| compound | space group | system | theory | remark | result |
|---|---|---|---|---|---|
| Ga8As7P | F-43m | P on Ga's site, site 16e at 0.13 0.13 0.13 | r²SCAN with HSE06 band edges | further charges may be stable | emission width at 300 K (hole capture at charge 0) 0.22 eV |
| SbO₂F | Cc, #9 | F self-interstitial | r²SCAN with HSE06 band edges | further charges may be stable | emission width at 300 K (hole capture at charge -1) 0.53 eV |
| perovskite HfSrS₃ | - | substitutional Nb impurity at the Hf site | r²SCAN with HSE06 band edges | further charges may be stable | emission width at 300 K (hole capture at charge 0) 0.32 eV |
| 15R-SiC | R3m, #160 | substitutional Ni impurity at the Si site, position 3a, x/a = 0, y/b = 0, z/c = 0 | r²SCAN with HSE06 band edges | - | emission width at 300 K (electron capture at charge 0) 0.37 eV |